DFT results

Crystal; Space group; Theory; Magnetic moment per atom [μB/atom]
Ag2GeS3; Cmc21; r2SCAN+rVV10; 0.00
SrNi9Zn4; I4/mcm; r2SCAN; 0.14
Rh3Pd2; R-3m; r2SCAN+rVV10; 0.00
Rb3Bi2PuS6; C2/m; r2SCAN+rVV10; 0.00